Q: What does r2SCAN+rVV10 give for Fm-3m Ag(100) on F-43m ZnTe(100)?
A: The shortest distance across is 2.60 Å and the interface dipole is -0.0771 eV.

Q: What does r2SCAN+rVV10 give for GeSb₂Te₄(0001) covered by Cu(111)?
A: The shortest distance across is 2.69 Å.

Q: What does r2SCAN+rVV10 give for P63/mmc Pt2B(10-10) on Fd-3m ZnGa2O4(111)?
A: The shortest distance across is 1.34 Å and the interface dipole is 2.41 eV.

Q: What does r2SCAN+rVV10 give for R-3c AlF3(0001) on C2/c Nb2O5(100)?
A: The shortest distance across is 1.85 Å.

Task: estimate the r2SCAN+rVV10 result for Bi₂O₂Se(103) covered by Sb₂Te(0001).
Answer: shortest distance across 3.15 Å

Task: estimate the r2SCAN+rVV10 result for BAs(100) covered by SmRh(100), lattice match 2.
Answer: shortest distance across 2.04 Å and interface dipole -0.606 eV

Q: What does r2SCAN+rVV10 give for K₂PtCl₄(201) covered by Cu₃TaTe₄(110)?
A: The shortest distance across is 2.21 Å.

Task: estimate the r2SCAN+rVV10 result for P63/mmc C(0001) on I222 Ag2BaSnSe4(010).
Answer: shortest distance across 3.43 Å and interface dipole -0.255 eV

Q: What does r2SCAN+rVV10 give for Pnma TiB(210) on F-43m BAs(110), fit 2?
A: The shortest distance across is 1.65 Å and the interface dipole is -0.511 eV.

Task: estimate the r2SCAN+rVV10 result for SmSF(001) covered by K(100).
Answer: shortest distance across 3.19 Å and interface dipole -2.33 eV

Q: What does r2SCAN+rVV10 give for SiO₂(001) [I-42d] covered by YSb(100)?
A: The shortest distance across is 2.02 Å.

Task: estimate the r2SCAN+rVV10 result for tetragonal ZrO₂(001) covered by Pt₂Si(101).
Answer: shortest distance across 1.75 Å and interface dipole 0.862 eV

Q: What does r2SCAN+rVV10 give for MoSe₂(0001) covered by NiAs(10-10)?
A: The shortest distance across is 3.32 Å and the interface dipole is 0.11 eV.